* CaNi2Si2 (I4/mmm): r²SCAN mean energy of a set of vacancies 1.87 eV
* Y3CuSi2 (Pnma): r²SCAN mean energy of a set of vacancies 1.79 eV